crystal & symmetry & theory & remark & result \\
\hline
Zr$_{11}$VO$_{24}$ & P1 & r2SCAN+U & - & cell volume (36 atoms) 421.6 Å³ \\
ordered Mg$_{0.4}$Zn$_{0.6}$O & I$\bar{4}$m2 & rigid-ion Morse (force field) & - & cell volume V (20 atoms) 236.8 Å³ \\
Ni$_2$Zn$_2$Al & Imma & r2SCAN & - & volume of the unit cell (Z = 4) 265.2 Å³ \\
RuNiGe$_2$ & Pmc2$_1$ & PBEsol & - & volume of the conventional unit cell (Z = 2) 110.5 Å³ \\
RbScSnCl$_6$ & P312 & r2SCAN+rVV10 & - & volume of the unit cell 286.5 Å³; number of formula units Z 1 \\
CoGaWO$_6$ & P4$_2$nm & r2SCAN+U & - & volume of the conventional unit cell 179.5 Å³; number of atoms in the cell 18; volume per atom 9.970 Å³ \\
ZrSi$_3$O$_8$ & C2 & PBEsol & - & cell volume (24 atoms) 431.0 Å³ \\
PtLiAgSb & F$\bar{4}$3m & HISS+SOC & - & unit cell volume 269.5 Å³; number of atoms in the cell 16 \\
Ni(BF$_4$)F & P$\bar{1}$ & r2SCAN+U+rVV10 & - & cell volume 159.0 Å³; number of atoms in the cell 14; volume per atom 11.36 Å³ \\
CsCuNpS$_3$ & Cmcm & r2SCAN & - & unit cell volume (24 atoms) 637.9 Å³ \\
PbHgSSe & P4/mmm & r2SCAN & - & cell volume V (Z = 1) 100.7 Å³ \\
Rb2Li4Ac2Bi3Sb & Cm & SevenNet-l3i5 (machine-learned potential) & - & unit cell volume 835.6 Å³; number of formula units Z 2 \\
K$_3$TcO$_2$(CN)$_4$ & P$\bar{1}$ & r2SCAN+rVV10 & - & cell volume V 259.0 Å³; number of formula units Z 1 \\
O'3-NaNiO2 & C2/m & r2SCAN & - & cell volume 77.95 Å³; number of formula units Z 2; volume per atom 9.744 Å³ \\
antimonselite (antimony triselenide) & - & rVV10 & - & unit cell volume (Z = 4) 577.2 Å³ \\
Mn$_3$WSe$_6$ & R3 & r2SCAN & - & unit cell volume (hexagonal axes) 647.4 Å³; number of formula units Z 3 \\
BaZnSe$_2$ & P3m1 & PBE & - & volume of the unit cell (Z = 1) 138.6 Å³; volume per atom 34.64 Å³ \\
Y27SbN26 & Fm-3m & r2SCANh & - & unit cell volume 3272 Å³; number of formula units Z 4 \\
CH4MoN2O4 & P2/c & r2SCAN+rVV10 & - & unit cell volume (72 atoms) 710.6 Å³ \\
SmInS$_3$ & Pnma & HSE06+D3 & - & unit-cell volume 421.2 Å³; number of atoms in the cell 20; volume per atom 21.06 Å³ \\
lithium metaborate & P2$_1$ & HSE06 & - & volume of the unit cell (Z = 2) 77.12 Å³ \\
portlandite (slaked lime) & - & r2SCAN & - & unit cell volume 53.65 Å³; number of formula units Z 1 \\
LaCuSb & P6$_3$/mmc & PET-MAD-S 1.6 (machine-learned potential) & - & cell volume V (Z = 4) 297.9 Å³ \\
CdZn$_2$Te$_3$ & Cmc2$_1$ & bond-order (force field) & - & conventional cell volume 705.7 Å³; number of formula units Z 4 \\
Ba$_2$HfZrP$_4$ & P4mm & PBEsol & - & unit cell volume (8 atoms) 220.4 Å³ \\
CsPbBiCl$_6$ & P312 & PBEsol & - & conventional cell volume (Z = 1) 344.1 Å³; volume per atom 38.24 Å³ \\
BaSrSnSe$_4$ & Ama2 & r2SCAN+rVV10 & - & unit cell volume 902.4 Å³; number of formula units Z 4 \\
Li$_2$SO$_4$·H$_2$O & P2$_1$ & r2SCAN+rVV10 & - & volume of the unit cell 197.8 Å³; number of atoms in the cell 20 \\
Zr$_7$RhInAl & P4mm & r2SCAN & - & conventional cell volume (10 atoms) 213.2 Å³ \\
rhombohedral Al4C3 & R-3m & PBEsol & - & unit cell volume (hexagonal axes) 241.0 Å³; number of formula units Z 3 \\
ZnHfO$_3$ & R$\bar{3}$c & r2SCAN & - & volume of the unit cell (hexagonal axes, Z = 6) 354.0 Å³ \\
Ti$_6$W$_3$Co$_2$Ni & Cmmm & r2SCAN & doubtful: the cells may be in different spin or electronic states, so their differences needn't come from the stated change & unit cell volume (Z = 2) 348.5 Å³ \\